Calculated properties

r2SCAN+rVV10 predicts that P-3m1 PtSe2(0001) on Cmcm InPO4(010) has a shortest interatomic distance across the interface of 2.87 Å and an interface dipole barrier of -1.15 eV.
r2SCAN+rVV10 predicts that cubic FeNi$_{3}$(100)/rhombohedral AlF$_{3}$(01$\bar{1}$2) has a shortest interatomic distance across the interface of 2.03 Å and an interface dipole barrier of 0.17 eV.
r2SCAN+rVV10 gives α-Ti$_{2}$Se(010)/cubic RbAu(110) a shortest interatomic distance across the interface of 2.63 Å.
r2SCAN+rVV10 gives Pm-3m TiRu(111) on P-3c1 Mg4Nb2O9(0001) a shortest interatomic distance across the interface of 2.00 Å and an interface dipole barrier of 1.28 eV.
r2SCAN+rVV10 predicts that marcasite-type CuSe$_{2}$(101)/cubic AlSb(100) has a shortest interatomic distance across the interface of 2.39 Å and an interface dipole barrier of -0.177 eV.
r2SCAN+rVV10 gives Pmmn Cu3Al(100) on P63/mmc AuSn(0001) a shortest interatomic distance across the interface of 2.53 Å.
r2SCAN+rVV10 predicts that tetragonal Sn(110)/SnSe(100) [Pnma] has a shortest interatomic distance across the interface of 3.24 Å and an interface dipole barrier of 0.11 eV.
r2SCAN+rVV10 predicts that hexagonal TaS$_{2}$(0001)/orthorhombic BaPdS$_{2}$(010) has a shortest interatomic distance across the interface of 3.26 Å and an interface dipole barrier of 2.55 eV.
r2SCAN+rVV10 gives rutile IrO$_{2}$(101)/TiO$_{2}$(101) [P4$_{2}$/mnm] a shortest interatomic distance across the interface of 1.97 Å and an interface dipole barrier of -0.308 eV.
r2SCAN+rVV10 predicts that Pm-3m LuPd(100) on P6322 CaTa4O11(11-22) has a shortest interatomic distance across the interface of 2.06 Å and an interface dipole barrier of -0.35 eV.
r2SCAN+rVV10 predicts that α-Ta(100)/orthorhombic AlGaN$_{2}$(010) [wurtzite (10-10)] has a shortest interatomic distance across the interface of 2.14 Å and an interface dipole barrier of 0.152 eV.
r2SCAN+rVV10 predicts that tetragonal FePd(100)/hexagonal WC(10$\bar{1}$0) has a shortest interatomic distance across the interface of 1.88 Å.